Simulation summary

PBEsol run on B1 LiF finished: unit-cell volume = 64.37 Å³, number of atoms in the cell = 8, volume per atom = 8.046 Å³
r2SCAN+SOC run on MoRu3 (space group I4/mmm, no. 139) finished: unit cell volume = 112.3 Å³, number of formula units Z = 2, volume per atom = 14.04 Å³
N12 run on MnPdCuGe2 (space group I-4m2) finished: cell volume = 149.4 Å³, number of formula units Z = 2, volume per atom = 14.94 Å³
revPBE run on InSn3 (space group I4/mmm, no. 139) finished: unit cell volume = 234.0 Å³, number of atoms in the cell = 8
r2SCAN+rVV10 run on In2SnI8 (space group C2/m, no. 12) finished: unit cell volume (22 atoms) = 955.5 Å³
HSE12s run on Ta2ZrSi3C6 (space group P3m1) finished: cell volume V (12 atoms) = 149.6 Å³
rVV10 run on AlGaTe2 (space group Cm, no. 8) finished: cell volume = 766.3 Å³, number of formula units Z = 6, volume per atom = 31.93 Å³
r2SCAN run on MnFeGe (space group Pmmn, no. 59) finished: unit cell volume (Z = 2) = 80.12 Å³, volume per atom = 13.35 Å³
r2SCAN+rVV10 run on Nb14S5 (space group Pnma, no. 62) finished: unit-cell volume (Z = 4) = 1241 Å³
vdW-DF3-opt2 run on Ba4Ge3S9Cl2 (space group P63) finished: unit cell volume = 990.4 Å³, number of atoms in the cell = 36
PBEsol run on SrZnSn2 (space group P21/m, no. 11) finished: unit cell volume (8 atoms) = 211.5 Å³
r2SCAN run on Ba2PdO2N (space group Immm, no. 71) finished: unit cell volume = 212.2 Å³, number of atoms in the cell = 12, volume per atom = 17.68 Å³
GAM run on rock-salt CaTe (space group Fm-3m) finished: cell volume V (8 atoms) = 274.9 Å³
r2SCAN run on La2MgTiO6 (space group P21/c) finished: unit cell volume = 244.2 Å³, number of formula units Z = 2
r2SCAN run on CsNaS (space group P4/nmm, no. 129) finished: cell volume V = 181.6 Å³, number of atoms in the cell = 6
r2SCAN+rVV10 run on In2AsP (space group P-4m2) finished: unit cell volume = 107.1 Å³, number of atoms in the cell = 4